* ZnMg₃La₂ in R3̄m: r²SCAN convex hull distance ΔE_hull 30 meV/atom, cohesive energy per atom 2.60 eV atom⁻¹, total DOS at the Fermi energy 0.63 per eV per atom, unrenormalised electronic heat capacity coefficient 8.94 mJ/(mol K²), calculated density 4.42 g/cm3
* UCrGa2 in P21/m: r²SCAN convex hull distance ΔE_hull 96 meV/atom, cohesive energy per atom 3.85 eV atom⁻¹, total DOS at the Fermi energy 0.34 per eV per atom, unrenormalised electronic heat capacity coefficient 3.24 mJ/(mol K²), calculated density 10.49 g/cm3, formation energy with SOC -0.189 eV atom⁻¹
* PuTl₂Te₃ in C2/m: r2SCAN+rVV10 convex hull distance ΔE_hull 45 meV/atom, cohesive energy per atom 3.40 eV atom⁻¹, total DOS at the Fermi energy 0.61 per eV per atom, unrenormalised electronic heat capacity coefficient 8.64 mJ/(mol K²), calculated density 8.15 g/cm3, formation energy with SOC -0.716 eV atom⁻¹
* Pu₃TlBr₈ in R3̄m: r2SCAN+U convex hull distance ΔE_hull 44 meV/atom, total DOS at the Fermi energy 0.59 per eV per atom, unrenormalised electronic heat capacity coefficient 16.8 mJ/(mol K²), calculated density 4.99 g/cm3, density of states at the Fermi energy including spin-orbit interaction 0.63 per eV per atom